| compound | symmetry | system | functional | result |
|---|---|---|---|---|
| CeRh2Si | #63 | - | r²SCAN | volume-normalised absorption cross-section of a small spherical particle in water over 400–700 nm 13 μm²/μm³; volume-normalised absorption cross-section of a small spherical particle in water over 700–1350 nm 4.6 μm²/μm³ |
| M-GdTaO4 | - | La substituting for Ta (La_Ta), 1 in 4 | MACE-MPA-0 (machine-learned potential) | energy of substitution 3.04 eV |
| MnH2Te2 | #12 | - | r2SCAN+rVV10 | average interband ε₂ between 800 and 2500 nm 9.7 |
| Zr6NbAl5 | #10 | - | r²SCAN | ΔH_f -0.40 eV atom⁻¹ |